First-principles data

Within r²SCAN+rVV10, CdTcI2Cl4 (P-1) is found to have an energy gain of the FM state over the most stable alternative spin configuration of -29 meV per magnetic atom.

Within r²SCAN+U, CaMnSi2O6 (C2, #5) is found to have an energy gain of the FM state over the most stable alternative spin configuration of -9.4 meV per magnetic atom.

Li3V2O5 (P2_1/m, #11) was studied in r²SCAN+U, where its energy gain of the FM state over the most stable alternative spin configuration equals -35 meV per magnetic atom.

Within DFT-r2SCAN, AgF2 (P41212) is found to have an energy gain of the FM state over the most stable alternative spin configuration of -99 meV per magnetic atom.

Within r²SCAN+U+rVV10, Cs3Co2(ClO4)Cl6 (Cmm2, #35) is found to have an energy gain of the FM state over the most stable alternative spin configuration of -3 meV per magnetic atom.

CsTlCr2Cl6 (Cc, #9) was studied in r²SCAN+U+rVV10, where its energy gain of the FM state over the most stable alternative spin configuration equals -18 meV per magnetic atom.

Within DFT-r2SCAN, Gd2GaGe2 (P4/mbm, #127) is found to have an energy gain of the FM state over the most stable alternative spin configuration of -25 meV per magnetic atom.

iron telluride (P4_2/mmc, #131) was studied in DFT-r2SCAN, where its energy gain of the FM state over the most stable alternative spin configuration equals -103 meV per magnetic atom.

Within DFT-r2SCAN, Li2Fe2OSe3 (C2, #5) is found to have an energy gain of the FM state over the most stable alternative spin configuration of -432 meV per magnetic atom.

CoRh2Zn (Fm-3m) was studied in DFT-r2SCAN, where its energy gain of the FM state over the most stable alternative spin configuration equals 80 meV per magnetic atom.

Within r²SCAN+U, Cr3O4(OH)2 (C2/m, #12) is found to have an energy gain of the FM state over the most stable alternative spin configuration of 5.6 meV per magnetic atom.

NiMn2Cl6 (Pnnm) was studied in r²SCAN+U, where its energy gain of the FM state over the most stable alternative spin configuration equals -39 meV per magnetic atom.

Within DFT-r2SCAN, NaMn2HO2 (Cmc2_1, #36) is found to have an energy gain of the FM state over the most stable alternative spin configuration of -197 meV per magnetic atom.

SrCdOsO5 (C2/c) was studied in DFT-r2SCAN, where its energy gain of the FM state over the most stable alternative spin configuration equals -52 meV per magnetic atom.

Within r²SCAN+U, Na5Co7F24 (P-1, #2) is found to have an energy gain of the FM state over the most stable alternative spin configuration of -12 meV per magnetic atom.